formula & space group & method & result \\
\hline
Ca3Cu2Si2 & Immm, #71 & DFT-r2SCAN & conventional cell volume (14 atoms) 320.0 Å³; volume per atom 22.86 Å³ \\
Li2Gd2GaGe & P-6m2, #187 & DFT-r2SCAN & conventional cell volume (6 atoms) 126.6 Å³; volume per atom 21.10 Å³ \\
C3H7PO2 & P-1, #2 & HSE06+D3 & conventional cell volume 277.4 Å³; number of atoms in the cell 26 \\
Ag2GaAlO4 & P-3m1 & PET-MAD-S 1.6 (machine-learned potential) & conventional cell volume (8 atoms) 92.01 Å³ \\
delafossite LaCuO2 & R-3m, #166 & WC & conventional cell volume (hexagonal axes) 213.6 Å³; number of formula units Z 3; volume per atom 17.80 Å³ \\
Pb4HgS5 & R-3m & DFT-PBEsol & conventional cell volume (hexagonal axes) 736.1 Å³; number of formula units Z 3; volume per atom 24.54 Å³ \\
Ta4BeB7 & C2, #5 & DFT-r2SCAN & conventional cell volume 222.5 Å³; number of formula units Z 2 \\
Ti2Os3Si & P63/mmc, #194 & DFT-r2SCAN & conventional cell volume 179.2 Å³; number of atoms in the cell 12 \\